First-principles data

When manganese nickel germanide (MnNiGe) in P4/nmm is calculated with DFT (r2SCAN), the magnetisation is 0.92 T and the spin polarisation at Fermi level is 2 %.
When La2Au2Si3 in Cmcm is calculated with DFT (r2SCAN), the states at Fermi level with spin-orbit coupling is 0.24 per eV per atom.
We ran DFT (r2SCAN) on cesium rubidium potassium fluoride (Cs3RbK2F6) in C2/m and found that its mean Bader basin volume (Cs) is 34.4 Å³, its mean Bader basin volume (Rb) is 26.3 Å³, its mean Bader basin volume (K) is 20.6 Å³ and its mean Bader basin volume (F) is 18.3 Å³.
We ran DFT (r2SCAN) on silver zinc indium sulfide (Ag2ZnIn2S5) in Cm (remark: without LO-TO splitting) and found that its top optical phonon is 350 cm⁻¹.
We ran rVV10 on TiAs2S6 in R3 ((0001) biaxial strain, ε = -1.5%) and found that its lowest optical phonon at the zone centre (negative if imaginary) is 85.81 cm⁻¹.
We ran hybrid DFT (HSE06) on KOsO3 in R-3 and found that its theoretical least direct gap is 2.21 eV.
We ran DFT (r2SCAN) on intermetallic Fe5Pt2 in C2/m (fixed Fe5Co2 cell) and found that its density of states within about 0.2 eV of the Fermi level is 0.574 states/eV per atom, its spin polarisation near the Fermi level is -50.93 % and its largest spin moment on one atom is 2.840 μB.
We ran r²SCAN+rVV10 with HSE06 band edges on a film of cubic ZrRh3 (100) on cubic MgSe (100) (remark: this method failed a lab check: a barrier's change between two metals on one substrate) and found that its electron barrier is -0.10 eV and its hole barrier is 2.64 eV.
We ran DFT (r2SCAN) on intermetallic Co3ZnIn2 in P4/mmm and found that its density is 9.16 g/cm³.
When intermetallic TaRh in Cmcm is calculated with DFT (PBEsol), the lowest optical phonon at the zone centre (negative if imaginary) is 89.00 cm⁻¹.
When a monoclinic ScAl3N4 (010) [wurtzite (11-20)]/tetragonal Bi2O2Te (112) stack is calculated with r²SCAN+rVV10, the work of separation is 0.91 J/m², the shortest distance across is 1.78 Å and the interface dipole is -0.24 eV.
When BaLaCuO2(BO3) in P4bm is calculated with GW (G0W0 from r²SCAN), the quasiparticle weight at valence top is 0.71 and the quasiparticle weight at conduction bottom is 0.68.
When thallium thulium telluride (TlTmTe2) in R-3m is calculated with r²SCAN+rVV10, the rms displacement along one axis at 0 K (Tl) is 0.046 Å, the rms displacement along one axis at 0 K (Tm) is 0.037 Å and the rms displacement along one axis at 0 K (Te) is 0.040 Å.
We ran hybrid DFT (HSE06) on SnZn3Se2Te2 in R3m (remark: doubtful: it includes the strain energy of another functional's geometry) and found that its energy of formation is -0.42 eV per atom.
We ran SCAN on Mg_i in indium iridium oxide (InIr2O6) in P21/m (remark: may include the filling of a band) and found that its binding energy of one added Mg atom is 3.58 eV and its voltage for one added Mg atom is 1.79 V.
We ran HSEsol on ZnSiSb2 in I-42d and found that its theoretical least direct gap is 1.38 eV, its theoretical band gap with spin-orbit coupling is 0.97 eV, its density is 5.22 g/cm³ and its energy above competing phases is 40 meV/atom.
When calcium magnesium nitride (Ca7Mg2N6) in C2/m is calculated with DFT (r2SCAN), the isochoric specific heat at 298 K is 0.755 J/(g K).
When Cr in dilute solid solution in Cu3Au-type PtNi3 is calculated with DFT (r2SCAN) (remark: it replaces Ni), the heat of solution at saturation is 0.50 eV, the change of volume is 2.2 Å³ per solute atom and the solute moment is -2.8 μB.
We ran DFT (r2SCAN) on zirconium platinum gallium antimonide (Zr2Pt2GaSb) in I-42d (P = 1 GPa) and found that its volume is 20.6 Å³ per atom.
When barium indium selenide (BaIn2Se4) in I422 (T/K = 600) is calculated with r²SCAN+rVV10, the lattice thermal conductivity (a) is 0.62 W/(m K), the lattice thermal conductivity (b) is 0.62 W/(m K) and the lattice thermal conductivity (c) is 1.6 W/(m K).
We ran r²SCAN+rVV10 with HSE06 band edges on Cmcm YSi(010) on R-3c ScBO3(10-11) (remark: this method failed a lab check: a barrier's change between two metals on one substrate) and found that its electron barrier is 1.26 eV and its hole barrier is 5.05 eV.
We ran DFT (r2SCAN) on technetium palladium platinum oxide (TcPd2PtO6) in Cmmm and found that its energy of formation is -0.68 eV per atom.
We ran r²SCAN and r²SCAN+rVV10 on beta-K2SO4-type cesium tetrachlorozincate and found that its highest polar longitudinal frequency is 314 cm-1.
We ran r²SCAN+U on barium iron indium oxide (Ba2FeInO5) in Imma and found that its elastic constant (C44) is 46.5 GPa, its elastic constant (C55) is 49.3 GPa and its elastic constant (C66) is 50.1 GPa.
We ran r²SCAN+rVV10 on zinc-blende gallium bismuthide in F-43m and found that its plasma frequency is 1.05 eV, its rms Fermi velocity is 4.83 ×10⁵ m/s and its resistivity times mean free path is 239 ×10⁻¹⁶ Ω m².
We ran hybrid DFT (HSE06) on Ba_Cs in cesium lithium aluminum fluoride (Cs2LiAl3F12) in R-3m and found that its transition level above valence band (+1/0) is 8.76 eV and its transition level below conduction band (+1/0) is 0.85 eV.
When Bi hopping between interstitial positions in Bi2SeS2 in Immm (ion charge: 3, path: the easiest) is calculated with r²SCAN+rVV10 on a learned potential's paths, the migration barrier is 0.37 eV.
We ran DFT (r2SCAN) on uranium cobalt germanide (UCo2Ge2) in I4/mmm and found that its shear modulus is 70.4 GPa, its Young's modulus is 180 GPa, its Poisson ratio is 0.28, its density is 10.4 g/cm³, its hydrostatic bulk modulus is 134 GPa and its universal anisotropy index is 0.08.
When La2ReO5 in I4/m is calculated with r²SCAN + spin-orbit coupling, the valence spin splitting is 0.00 meV, the valence spin splitting coefficient α is 0.00 eV Å, the conduction spin splitting is 0.00 meV and the conduction spin splitting coefficient α is 0.00 eV Å.
When barium iridium oxide (Ba4Ir3O10) in P21/c is calculated with DFT (r2SCAN), the magnetisation is 0.046 T and the spin polarisation at Fermi level is -94 %.
We ran DFT (r2SCAN) on N_C-V_C in carbon (C) in Fd-3m and found that its transition level above valence band (+1/0) is 0.46 eV, its transition level above valence band (0/-1) is 2.13 eV and its transition level above valence band (-1/-2) is 4.30 eV.
We ran hybrid DFT (HSE06) on a substitutionally disordered alloy of CuAlxSc1−xO2 (x = 0.5) in P63/mmc and found that its gaps to the conduction edge at other points (Γ) is 3.60 eV.